DFT results

S₂O₇I₃Cl₃ [P1]; r2SCAN+D4; unit cell volume 353.7 Å³; number of atoms in the cell 15
Ca2ZrTiGe2O10 [P-1]; HSE; cell volume 202.7 Å³; number of atoms in the cell 16
LiSc₄Ru₂ [R3̄m]; PET-OMat-S (machine-learned potential); conventional cell volume (hexagonal axes) 400.0 Å³; number of atoms in the cell 21; volume per atom 19.05 Å³
HgTe [F-43m]; PBE+D3; unit cell volume 286.0 Å³; number of formula units Z 4
Ca₃Bi₂Cl₁₂ [P312]; r2SCAN+rVV10; conventional cell volume (Z = 1) 485.4 Å³; volume per atom 28.55 Å³
MgTiAg₄ [Cmmm]; HSE03; volume of the unit cell 208.2 Å³; number of atoms in the cell 12
hcp Cu [P6₃/mmc]; MACE-MPA-0 (machine-learned potential); volume of the unit cell (2 atoms) 24.09 Å³
MgZr₃N [Cmcm]; r²SCAN; unit cell volume (20 atoms) 373.8 Å³
BeZn₂S₂Se [P3m1]; PET-OMAD-S (machine-learned potential); unit cell volume (6 atoms) 111.2 Å³
Cd4S3Te [P3m1]; r²SCAN; volume of the unit cell 221.6 Å³; number of formula units Z 1; volume per atom 27.70 Å³
Hg₂As₃I [C2/c]; r2SCAN+rVV10; conventional cell volume 641.3 Å³; number of atoms in the cell 24
Pt2Si [I4/mmm]; vdW-DF-cx; unit cell volume (Z = 2) 92.46 Å³
CaLaAl₂Si₂ [C2/m]; HSE; volume of the unit cell (12 atoms) 271.3 Å³
LiCuAg2ZrSe4 [P-42m]; TM; unit cell volume (Z = 1) 212.7 Å³; volume per atom 23.63 Å³
Mn₂RuGa [P4/mmm]; MS2 (remark: not the ground state); conventional cell volume 50.48 Å³; number of atoms in the cell 4; volume per atom 12.62 Å³
CuAl₄Si [R3̄m]; PET-OMAD-S (machine-learned potential); unit cell volume (hexagonal axes, Z = 3) 298.7 Å³
B20 FeGe; HSE06+D3; unit cell volume (8 atoms) 105.2 Å³
MoPt [P4/nmm]; PET-OMAD-S (machine-learned potential); unit cell volume (4 atoms) 60.50 Å³; volume per atom 15.12 Å³
BaSe₃ [P4̄2₁m]; r²SCAN; conventional cell volume 231.9 Å³; number of atoms in the cell 8
HfTi₂Co₂Li₃ [Ama2]; GGA-PBEsol; volume of the unit cell 477.6 Å³; number of formula units Z 4
LiCa2CuO4 [P4/mmm]; HSE; cell volume V 92.01 Å³; number of atoms in the cell 8
Ba₄HgAl₆O₁₄ [I4̄2m]; r²SCAN; unit cell volume (50 atoms) 887.0 Å³
Cs₂AuInCl₆ [Pmn2₁]; GGA-PBE; unit cell volume 670.7 Å³; number of atoms in the cell 20
Ge₂Ga₂S₅ [P3̄m1]; rev-vdW-DF2; unit cell volume 173.9 Å³; number of formula units Z 1